Task: estimate the HSEsol result for rocksalt lead(II) selenide (Fm-3m, #225).
Answer: zone-center TO phonon frequency 41.8 cm⁻¹
In the lab, PbSe (Fm-3m) shows a zone-centre TO phonon of 44 cm⁻¹ (300 K).

Task: estimate the HSE06 fit to orders result for Cr1 Cu1 F8 (Cmcm, #63) (transition: Curie).
Answer: Curie-Weiss temperature from HSE06 energy mapping -306 K and magnon bandwidth W from a fit to HSE06 energies of magnetic configurations 138 meV

Task: estimate the WC result for a Na atom occupying a Ca lattice site (Na_Ca) in Ca2 F2 Te1 (I4/mmm, #139) (1 out of 10).
Answer: calculated width of the largest electronic gap close to EF 1.594 eV and calculated occupied-unoccupied gap 0.000 eV

Task: estimate the HSEsol result for alpha-tungsten carbide (-0.75% equibiaxial strain in (11-20)).
Answer: average DOS within approximately ±0.2 eV of the Fermi level 0.096 states/eV per atom, total energy per atom referenced to zero strain 3.745 meV/atom and avg. in-plane stress (+ = tension) -7.873 GPa

Q: What does r²SCAN give for LiPaUO6 (C2/c)?
A: The electronic contribution to the dielectric constant from r2SCAN is 5.72.

Task: estimate the r2SCAN + spin-orbit coupling result for B7 Fe1 Y3 (Cmcm, #63).
Answer: spin-only saturation magnetization μ₀M_s 0.05 T

Task: estimate the r2SCAN+rVV10 result for Cl1 Gd1 S1 (P2_1/c, #14).
Answer: energy above the convex hull 1 meV/atom, cohesive energy per atom 5.42 eV per atom and density 4.97 g/cc

Task: estimate the r2SCAN+rVV10 result for Cl1 H1 Se1 Ti1 (R3m, #160).
Answer: calculated Eg 1.4 eV

Task: estimate the r²SCAN result for Ba2 O6 Ru1 (Fm-3m, #225).
Answer: density 5.78 g/cc, formation energy ΔEcp relative to the most competing phases 127 meV/atom and cohesive energy per atom 4.85 eV per atom

Q: What does r²SCAN give for Sc2WO6 (P321) (remark: signs depend on the cell's orientation)?
A: The SHG tensor component d11 is -1.19 pm/V.

Q: What does PBEsol give for IrAl2 (Immm)?
A: The average DOS within approximately ±0.2 eV of the Fermi level is 0.183 states/eV per atom, the avg. Fermi velocity vF is 7.767 10⁵ m/s, the isotropic shear modulus μ (Hill approximation) is 119.9 GPa, the Hill-averaged Young's modulus is 298.2 GPa, the Poisson's ratio (Voigt–Reuss–Hill average) is 0.244 and the polycrystalline longitudinal sound velocity is 6.026 km/s.

Task: estimate the r²SCAN result for YTiNi (P4/nmm).
Answer: calculated Eg 0.0 eV

Task: estimate the HSE06 result for Cd1 Sc2 (Cmcm, #63).
Answer: V/N 23 Å³/atom

Task: estimate the HSE06 result for Ca6Zn5Sn (Immm).
Answer: V/N 26 Å³/atom

Task: estimate the r²SCAN result for As2 Co1 Ni1 Ti4 (Pm, #6).
Answer: maximum sphere-projected spin moment 0.60 μB

Task: estimate the r²SCAN result for F6 Ir1 K1 Rb2 (C2/m, #12).
Answer: heat of formation -2.5 eV per atom

Q: What does r2SCAN+rVV10 give for Br6 Na1 Rb1 Th1 (P-31c, #163)?
A: The absolute value of the nuclear quadrupole coupling constant of sodium is 0.024 MHz, the max. NQR freq. (Na) is 0.012 MHz, the Vzz at the Th nucleus is -2.45 ×10²¹ V/m², the electric field gradient asymmetry η at the thorium nucleus is 0.00, the absolute value of the nuclear quadrupole coupling constant of thorium is 184 MHz and the max. NQR freq. (Th) is 55.2 MHz.

Task: estimate the WC result for Ag1 Ga1 Pt2 (P4/mmm, #123).
Answer: V/N 15 Å³/atom

Q: What does r²SCAN give for Ti3Ta2Al3 (Immm)?
A: The logarithmic volume derivative of the magnetic moment is 3.92 and the bulk modulus (K) is 138 GPa.

Task: estimate the r²SCAN result for LaYS2 (R3m).
Answer: Vzz at the La nucleus -3.50 ×10²¹ V/m², electric field gradient asymmetry η at the lanthanum nucleus 0.00, absolute value of the nuclear quadrupole coupling constant of lanthanum 17.5 MHz, max. NQR freq. (La) 3.74 MHz, Vzz at the Y nucleus -0.66 ×10²¹ V/m² and electric field gradient asymmetry η at the yttrium nucleus 0.00

Q: What does r²SCAN give for Pd3 Rh1 Sc4 (P4/mmm, #123)?
A: The V/N is 18 Å³/atom.

Task: estimate the r2SCAN+U result for B2 Co1 O6 Sn1 (R-3, #148).
Answer: energy above the convex hull 0.0 meV/atom, density 5.08 g/cc and formation energy per atom including spin-orbit coupling -2.213 eV per atom

Q: What does r2SCAN+rVV10 give for cubic LaCd(110) on a half-Heusler LiZnN(110) substrate?
A: The closest atomic contact across the interface is 2.27 Å and the interface dipole potential is 0.562 eV.

Task: estimate the MACE-MPA-0 (machine-learned potential) result for Nb3Ta2Mo4 (P-3m1).
Answer: C44 112.2 GPa, Poisson's ratio (Voigt–Reuss–Hill average) 0.368, polycrystalline longitudinal sound velocity 5.588 km/s, transverse sound velocity vt of the polycrystalline aggregate 2.550 km/s and Debye temperature from elastic constants 332.8 K

Q: What does PBEsol+DMFT give for Co7 Nb2 (C2/m, #12)?
A: The maximum PM-phase persistent d-shell moment is 0.412 μB, the largest unscreened (instantaneous) d-shell local moment is 1.746 μB and the quasi-particle mass in units of the bare band mass is 1.599.

Q: What does r²SCAN give for CeFe2H6 (P6/mmm)?
A: The magnetic moment is 0.7 μB/atom.

Q: What does r²SCAN give for As1 Gd1 S1 (Pnma, #62)?
A: The Vzz at the Gd nucleus is 3.75 ×10²¹ V/m², the electric field gradient asymmetry η at the gadolinium nucleus is 0.46, the absolute value of the nuclear quadrupole coupling constant of gadolinium is 115 MHz, the max. NQR freq. (Gd) is 59.5 MHz, the Vzz at the As nucleus is -30.2 ×10²¹ V/m² and the electric field gradient asymmetry η at the arsenic nucleus is 0.22.

Q: What does r²SCAN give for As1 Pr1 S1 (Pnma, #62)?
A: The CIELAB lightness L* is 70, the redness (a*) is -2, the CIELAB b* is 2 and the C* value in CIELAB color space is 3.

Task: estimate the Ziman's formula (on r2SCAN's electron-phonon coupling, with PBEsol's spin-orbit correction) result for Ni1 Sn3 Zr5 (P6_3/mcm, #193).
Answer: temperature coefficient of the phonon-limited resistivity at 300 K (r2SCAN, with any spin-orbit correction) 0.344 % per K

Task: estimate the r²SCAN result for ZrCu2Ga3 (Cmmm).
Answer: n(Zr 4d) per atom summed over filled states 3.4, occupied Zr 4d band center relative to the Fermi level -2.25 eV, n(Cu 3d) per atom summed over filled states 9.7, occupied Cu 3d band center relative to the Fermi level -3.26 eV, n(Ga 4s) per atom summed over filled states 1.1 and occupied Ga 4s band center relative to the Fermi level -6.69 eV

Q: What does r²SCAN give for strontium tantalum oxynitride (SrTaO2N) (Pmc2_1, #26)?
A: The energy above the convex hull is 0.0 meV/atom, the cohesive energy per atom is 6.72 eV per atom, the density is 7.89 g/cc and the formation energy per atom including spin-orbit coupling is -2.675 eV per atom.

Q: What does r2SCAN shifted to the HSE06 gap give for BaNbF6 (P-1)?
A: The calculated absorption threshold measured from the band-gap energy is 1.43 eV, the photon energy at which the direct absorption coefficient reaches 10 μm⁻¹ is 7.72 eV, the direct-transition absorption coefficient α(589 nm) is 0.00 per μm and the ideal solar cell efficiency for a 0.5 μm thick absorber with direct absorption only is 2.7 %.